Calculated properties

DFT (PBEsol) run on Co2Pd (I4/mmm, #139) finished: electron-phonon coupling strength in the minority spin channel = 0.57, minority-spin transport electron-phonon coupling constant = 0.60
r2SCAN meta-GGA run on YRuIn5 (P4/mmm, #123) finished: ε1 at 633 nm = 4.9, imaginary part of the dielectric function at 633 nm = 20
DFT (PBEsol) run on Zn2Cd3S2Te3 (Imm2, #44) finished: minimum optical phonon frequency ω_min at the Γ point (imaginary modes negative) = 35.11 cm-1
HSE06 + SOC run on MgZn2F6 (P-31m), electrons finished: Seebeck coefficient at 600 K and a carrier concentration of 1e+18 cm⁻³ = -494 μV/K, Seebeck coefficient at 600 K and a carrier concentration of 1e+19 cm⁻³ = -299 μV/K, Seebeck coefficient at 600 K and a carrier concentration of 1e+20 cm⁻³ = -124 μV/K
r2SCAN+U+rVV10 run on NaBiCoCl6 (P-31c, #163) finished: ΔE_hull = 13 meV atom⁻¹, ρ = 3.70 g/cm³, formation energy E_f calculated with spin–orbit coupling (SOC) = -1.266 eV per atom
HSE06 hybrid DFT run on Sr2CoZnO2Se2 (P3m1, #156) (remark: not the ground state; without LO-TO splitting) finished: maximum zone-center phonon frequency (no LO-TO splitting) = 629 cm-1
DD-RSH-CAM run on Ca9CdO10 (C2/m, #12), Li replacing Cd (remark: further charges may be stable) finished: trap level Et − Ev (0/-1) = 1.65 eV, trap depth Ec − Et (0/-1) = 4.85 eV
r2SCAN meta-GGA run on MgCm2IrO6 (P21/c, #14) finished: number of electrons in occupied 6d states per curium atom = 1.2, mean energy of the occupied curium 6d states measured from EF = -4.56 eV, number of electrons in occupied 5f states per curium atom = 7.1, mean energy of the occupied curium 5f states measured from EF = -2.02 eV, Ir 5d orbital occupancy per atom = 6.7, centre of gravity of the occupied Ir 5d states with respect to the Fermi energy = -3.57 eV